Computed values

D022 VPd3, at T = 300 K / r2SCAN (remark: metallic, and in good metals electrons carry most of the heat; the lattice part leaves out scattering by electrons, so may be too high) / lattice thermal conductivity (k_L): 6.6 W/m·K / lattice thermal conductivity κ_l in the absence of isotopic disorder: 6.7 W/m·K / κ_L at 100 nm grain size: 5.2 W/m·K / thermal diffusivity due to phonons: 2.4 mm²/s / isochoric heat capacity per unit volume: 2.72 MJ/(m³ K) / heat-capacity-weighted anharmonic phonon linewidth as a percentage of frequency: 1.3
Co2HfAl (Fm-3m) / r2SCAN (remark: without LO-TO splitting) / top zone-centre optical mode: 316 cm⁻¹
2H-LiTaS2 / r2SCAN / mean Bader atomic volume of lithium: 3.4 Å3 / mean Bader atomic volume of tantalum: 13.6 Å3 / mean Bader atomic volume of sulfur: 22.9 Å3
RhIrPd2 (R3m) / r2SCAN / cell volume per atom: 14 A^3/atom